Task: estimate the r²SCAN+U result for Mg2FeSbO6 in P21/m, No. 11.
Answer: largest on-site spin moment (sphere-integrated) 4.01 μB and total energy of the lowest non-AM ordering minus that of the lowest AM ordering -7.7 meV per magnetic atom

Q: What does r²SCAN+U give for RbNpTaO6 in Imma, No. 74?
A: The largest on-site spin moment (sphere-integrated) is 1.05 μB and the total energy of the lowest non-AM ordering minus that of the lowest AM ordering is -1.3 meV per magnetic atom.

Task: estimate the r2SCAN result for AgCrSnSe3 in Cmcm, No. 63.
Answer: largest on-site spin moment (sphere-integrated) 2.94 μB and total energy of the lowest non-AM ordering minus that of the lowest AM ordering -1.4 meV per magnetic atom

Task: estimate the r2SCAN result for CaIrO3 in R-3.
Answer: largest on-site spin moment (sphere-integrated) 0.45 μB

Task: estimate the r2SCAN result for Mn4AlGeC2 in P-6m2, No. 187.
Answer: largest on-site spin moment (sphere-integrated) 2.26 μB, mean spin-splitting energy over the uppermost 1 eV of the occupied bands 0.023 eV, average spin splitting in the lowest 1 eV of unoccupied states 0.017 eV, largest transport spin polarization 0.0 % and total energy of the lowest non-AM ordering minus that of the lowest AM ordering 7.1 meV per magnetic atom